CsNaVF2Br4 (I-4m2) by MS2 (remark: another spin order may be lower) => net moment 1.00 μB/formula unit
NBBF (NaBe2(BO3)F2) (C2) by r²SCAN => magnetic moment 0.00 μB per formula unit
Ta2NbI7 (I4/mmm) by r2SCAN+rVV10 => total spin moment 0.00 μB/formula unit
TiWS5 (Pmn21) by r2SCAN+rVV10 => magnetic moment per formula unit 0.00 μB
CuSb2 (Fm-3m) by r2SCAN+rVV10 => net moment per formula unit 0.00 μB
HfTiIr6B (P4/nmm) by r²SCAN => magnetic moment per formula unit 0.00 μB
CsCaAs (P4/nmm) by r2SCAN+rVV10 => net magnetisation per formula unit 0.00 μ_B
AgCuS4 (P21/c) by GGA-PBE => total magnetic moment 0.00 μB/formula unit
Ba2Ni2Ge (R-3m) by r2SCAN+rVV10 => net magnetisation per formula unit 1.0 μ_B
ZnBe3Se4 (P-43m) by r²SCAN => total magnetic moment 0.00 μB per formula unit
K2AgAs (Cmcm) by HSE => total magnetic moment 0.00 μB/formula unit
Cu2Hg2SnO5 (P-1) by r2SCAN+rVV10 => total spin moment 0.00 μB per formula unit
CaLaIr4Be4 (P4/mmm) by r2SCAN+rVV10 => net magnetic moment 0.00 μB/formula unit
Ni5Ge3 (R-3m) by r²SCAN => magnetic moment 0.00 μB per formula unit
Sc3Re2Si3 (Cmcm) by r²SCAN (remark: the magnetic order is undecided) => total spin moment 0.59 μB per formula unit
TaW2 (Fmmm) by r2SCAN+rVV10 => magnetic moment per formula unit 0.00 μB
NpCuAs2 (P4/nmm) by r²SCAN => net moment per formula unit 0.00 μB
C17H15NNiO5S (P-1) by r2SCAN+rVV10 => total magnetic moment 0.00 μB per formula unit
Gd3NpO4Br4 (Amm2) by r2SCAN+rVV10 => net magnetisation per formula unit 0.00 μ_B
FeMoO3 (R3c) by r2SCAN+U (remark: the magnetic order is undecided) => total magnetic moment per formula unit 0.00 μB
InGeSiP (Pmn21) by r2SCAN+rVV10 => total magnetic moment 0.00 μB/formula unit
Ti4MoAl3 (R-3m) by GGA-PBE => net magnetic moment 0.00 μB/formula unit
Fe6Co (R-3m) by HSE => magnetic moment 18.36 μB per formula unit
Ti6Mn2BC4 (R-3m) by GGA-PBE (remark: another spin order may be lower) => magnetic moment per formula unit 4.76 μB